First-principles data

Calculations on Ba2SbAs (#8) with PET-OMat-S (machine-learned potential) yield a cell volume of 302.5 Å³, a number of formula units Z of 2 and a volume per atom of 37.81 Å³.
With optB86b-vdW, we obtain for GaGeS (#166) a cell volume (hexagonal axes, Z = 6) of 406.3 Å³.